Simulation summary

Calculations on Cs2PtTeO6 in P-3m1 with HSE06 yield a calculated band gap of 4.58 eV.
Calculations on MnAu6Ag2 in C2/m with MGGAC yield a calculated band gap of 0.00 eV.